At the r2SCAN level, Y2AuZn [P4/mmm] shows a mean Bader basin volume (Y) of 16.5 Å³, a mean Bader basin volume (Au) of 31.2 Å³ and a mean Bader basin volume (Zn) of 26.8 Å³.
According to r2SCAN, monoclinic AlRuLa2 [Cm, No. 8] has a mean Bader basin volume (La) of 34.6 Å³, a mean Bader basin volume (Ru) of 32.6 Å³ and a mean Bader basin volume (Al) of 16.4 Å³.
At the r2SCAN+rVV10 level, rhombohedral HgK2Rb2As2 [R-3m, No. 166] shows a mean Bader basin volume (Rb) of 33.4 Å³, a mean Bader basin volume (K) of 26.5 Å³, a mean Bader basin volume (Hg) of 40.9 Å³ and a mean Bader basin volume (As) of 53.6 Å³.
According to r2SCAN, Ba2Zn2GeSi [P-6m2] has a mean Bader basin volume (Ba) of 28.6 Å³, a mean Bader basin volume (Zn) of 21.4 Å³, a mean Bader basin volume (Ge) of 32.1 Å³ and a mean Bader basin volume (Si) of 31.5 Å³.
At the r2SCAN level, orthorhombic Ga3Na8RbP6 [Pnma, No. 62] shows a mean Bader basin volume (Rb) of 28.6 Å³, a mean Bader basin volume (Na) of 10.5 Å³, a mean Bader basin volume (Ga) of 19.9 Å³ and a mean Bader basin volume (P) of 41.8 Å³.
At the r2SCAN level, V5Cr4Pd [P4/mmm] shows a mean Bader basin volume (V) of 11.4 Å³, a mean Bader basin volume (Cr) of 13.9 Å³ and a mean Bader basin volume (Pd) of 18.6 Å³.
According to r2SCAN, orthorhombic CuPd4W [Pmmm, No. 47] has a mean Bader basin volume (W) of 13.9 Å³, a mean Bader basin volume (Pd) of 15.2 Å³ and a mean Bader basin volume (Cu) of 11.8 Å³.
According to r2SCAN, Sc3RhAg2 [Cmmm] has a mean Bader basin volume (Sc) of 11.4 Å³, a mean Bader basin volume (Rh) of 26.6 Å³ and a mean Bader basin volume (Ag) of 25.9 Å³.
According to r2SCAN, tetragonal Pt2Y3 [P4/mbm, No. 127] has a mean Bader basin volume (Y) of 18.0 Å³ and a mean Bader basin volume (Pt) of 32.4 Å³.
According to r2SCAN+rVV10, monoclinic C10H16O3 [P21, No. 4] has a mean Bader basin volume (C) of 8.0 Å³, a mean Bader basin volume (H) of 6.6 Å³ and a mean Bader basin volume (O) of 17.5 Å³.
According to r2SCAN, tetragonal SnZn2Rh4Ti [P4/mmm, No. 123] has a mean Bader basin volume (Ti) of 9.1 Å³, a mean Bader basin volume (Rh) of 17.3 Å³, a mean Bader basin volume (Zn) of 11.0 Å³ and a mean Bader basin volume (Sn) of 14.5 Å³.
According to r2SCAN, tetragonal Pt4PdNi4 [I4/mmm, No. 139] has a mean Bader basin volume (Ni) of 10.3 Å³, a mean Bader basin volume (Pd) of 14.5 Å³ and a mean Bader basin volume (Pt) of 16.2 Å³.
At the r2SCAN level, rhombohedral FeMnMo [R-3m, No. 166] shows a mean Bader basin volume (Mo) of 15.5 Å³, a mean Bader basin volume (Mn) of 11.4 Å³ and a mean Bader basin volume (Fe) of 11.7 Å³.
At the r2SCAN level, hexagonal Al5Co2 [P63/mmc, No. 194] shows a mean Bader basin volume (Co) of 27.7 Å³ and a mean Bader basin volume (Al) of 7.8 Å³.
According to r2SCAN, orthorhombic Cu3BaF9 [Amm2, No. 38] has a mean Bader basin volume (Ba) of 27.5 Å³, a mean Bader basin volume (Cu) of 8.1 Å³ and a mean Bader basin volume (F) of 14.0 Å³.
According to r2SCAN+rVV10, orthorhombic BeRbP [Pnma, No. 62] has a mean Bader basin volume (Rb) of 27.9 Å³, a mean Bader basin volume (Be) of 2.7 Å³ and a mean Bader basin volume (P) of 42.0 Å³.